Calculated properties

Ba₂PdIr₃O₁₂ (R3̄m) / HSE06 hybrid DFT / theoretical bandgap Eg for a single spin orientation 0.49 eV
Ba3ScTi2O9 (P-3m1) / HSE06 hybrid DFT / theoretical bandgap Eg for a single spin orientation 4.32 eV
SrIn₂NpCl₈ (P2/m) / HSE06 hybrid DFT / theoretical bandgap Eg for a single spin orientation 3.56 eV
Rb3CoAg2H9 (R-3m) / HSE06 hybrid DFT / theoretical bandgap Eg for a single spin orientation 2.81 eV